Compound & Space group & Theory & Result \\
\hline
HgSnN$_2$ & I-42d & optB88-vdW & cell volume V 266.5 Å³; number of formula units Z 4; volume per atom 16.66 Å³ \\
GaBS$_2$ & P-6m2 & rev-vdW-DF2 & cell volume V 138.1 Å³; number of formula units Z 2 \\